GeSiO4 (space group P2_1, No. 4) by DFT (PBE) -> volume of the unit cell (12 atoms) 184.3 Å³, volume per atom 15.36 Å³
elpasolite Cs2LiYCl6 (space group Fm-3m) by DFT (PBE) -> volume of the unit cell 1197 Å³, number of atoms in the cell 40
mercury indium telluride (HgIn2Te4) (space group P-42m, No. 111) by r2SCAN meta-GGA -> unit-cell volume (Z = 1) 253.8 Å³
C5H5NO3S (space group P2_1/c, No. 14) by r2SCAN+rVV10 -> unit cell volume 565.4 Å³, number of atoms in the cell 60
CaRh2Zn4 intermetallic (space group P4_2/mnm, No. 136) by r2SCAN meta-GGA -> unit cell volume (14 atoms) 230.3 Å³
In2Ga3P3Se3 (space group Pmm2) by DFT-LDA -> cell volume V (Z = 1) 254.6 Å³, volume per atom 23.15 Å³
bismuth gallium oxide (BiGaO3) (space group Cm, No. 8) by r2SCAN meta-GGA -> unit cell volume 130.7 Å³, number of atoms in the cell 10
CaLaSe2 (space group R-3m) by rVV10 -> cell volume (hexagonal axes) 334.1 Å³, number of atoms in the cell 12
Be2SbO2 (space group P2_1/c, No. 14) by r2SCAN+rVV10 -> unit cell volume 300.8 Å³, number of atoms in the cell 20
rubidium silver zinc oxide (RbAgZnO2) (space group I4mm, No. 107) by N12 -> volume of the conventional unit cell (10 atoms) 188.0 Å³
Mg2SiO4 (space group Cmc21) by SevenNet-0+D3(BJ) (machine-learned potential) -> conventional cell volume (Z = 4) 242.2 Å³
Al2In2PAsSb2 (space group Cm) by TM -> unit cell volume 440.0 Å³, number of atoms in the cell 16
Heusler Rh2CuSn (space group Fm-3m, No. 225) by PET-OMat-S (machine-learned potential) -> volume of the unit cell 239.7 Å³, number of formula units Z 4
muriate of potash (KCl) by SevenNet-0 (machine-learned potential) -> cell volume (Z = 4) 258.7 Å³
AsPO5 (space group P2_12_12_1, No. 19) by r2SCAN meta-GGA -> unit cell volume (28 atoms) 315.3 Å³
barium strontium oxide (BaSr4O5) (space group C2/m, No. 12) by r2SCAN meta-GGA -> unit cell volume 359.7 Å³, number of formula units Z 2
cesium strontium fluoride (Cs2SrF4) (space group I4/mmm, No. 139) by r2SCAN+rVV10+SOC -> cell volume (Z = 2) 327.1 Å³
CdBe4SSe4 (space group Imm2, No. 44) by PBEsol+U -> unit cell volume 365.8 Å³, number of formula units Z 2
terbium magnesium titanium oxide (Tb2MgTiO6) (space group P2_1/c, No. 14) by r2SCAN meta-GGA -> unit cell volume 226.6 Å³, number of atoms in the cell 20
BaSr2Ag3P3 (space group P63/mmc) by r2SCAN meta-GGA -> unit-cell volume (Z = 2) 436.1 Å³
strontium indium silicide (SrIn2Si2) (space group P4mm, No. 99) by DFT (PBEsol) -> volume of the conventional unit cell 145.0 Å³, number of formula units Z 1
yttrium scandium phosphide (YSc2P3) (space group I4/mmm, No. 139) by vdW-DF-cx -> unit cell volume (12 atoms) 236.6 Å³
gold niobium telluride (Au3NbTe4) (space group P2, No. 3) by r2SCAN+rVV10 -> unit cell volume 245.7 Å³, number of formula units Z 1
cadmium copper zinc telluride (CdCuZnTe3) (space group Imm2, No. 44) by DFT (PBE) -> cell volume V (Z = 2) 367.3 Å³